Calculated properties

W$_{3}$Nb (Ama2) | HSE06 | calculated electronic band gap 0.00 eV
ZrO2 (P42/nmc) | HSE06 | calculated electronic band gap 5.71 eV; vs measured: band gap = 5.8 eV (tetragonal)
Ti3Ta4W2 (P-1) | r2SCAN | calculated electronic band gap 0.00 eV
C$_{10}$H$_{10}$Cl$_{2}$N$_{2}$O (P$\bar{1}$) | HSE06 | calculated electronic band gap 4.76 eV
In$_{2}$Al$_{2}$NP$_{3}$ (C2), in the unit cell of Ga$_{2}$Al$_{2}$NP$_{3}$ | PBEsol | calculated electronic band gap 0.52 eV
C$_{5}$H$_{7}$N$_{3}$S (P2$_{1}$/c) | HSE06 | calculated electronic band gap 4.94 eV
RhAuGa$_{4}$ (Imma) | r2SCAN | calculated electronic band gap 0.00 eV
Ti$_{8}$CdCu$_{3}$ (C2/m), -1.2% [001] uniaxial strain | r2SCAN | calculated electronic band gap 0.00 eV